With DFT (PBEsol), we obtain for MgAuZn2 (space group P4/mmm) an electron-phonon resistivity at 300 K of 6.6 uOhm cm.

Calculations on Pt5Au (space group P4/mmm) with HSE06 hybrid DFT yield an average volume per atom of 15.5 Å^3/atom.